DFT results

According to r2SCAN+rVV10, PrCoSi in P4/nmm, tetragonal has a lattice vibrational free energy at 50 K of 39 meV per atom, a lattice vibrational free energy at 100 K of 36 meV per atom, a lattice vibrational free energy at 200 K of 20 meV per atom, a lattice vibrational free energy at 298 K of -5 meV per atom, a lattice vibrational free energy at 600 K of -125 meV per atom and a lattice vibrational free energy at 1000 K of -343 meV per atom.
According to r2SCAN+U, Na2Ce(CO3)(PO4) in P2_1/m, monoclinic has an average QTAIM atomic volume of Na of 9.2 Å3, an average QTAIM atomic volume of Ce of 18.0 Å3, an average QTAIM atomic volume of C of 3.5 Å3, an average QTAIM atomic volume of P of 2.8 Å3 and an average QTAIM atomic volume of O of 17.1 Å3.
According to r²SCAN, Hf4RhAg in P4/mmm has a per-atom electron population of the occupied Hf(5d) states of 3.0, an occupied Hf 5d band center relative to the Fermi level of -1.81 eV, a per-atom electron population of the occupied Rh(4d) states of 8.3, an occupied Rh 4d band center relative to the Fermi level of -3.18 eV, a per-atom electron population of the occupied Ag(4d) states of 9.7 and an occupied Ag 4d band center relative to the Fermi level of -5.39 eV.
At the r2SCAN+SOC level, WMo3 in Cmmm, orthorhombic shows an enthalpy of formation of 0.0 eV per atom.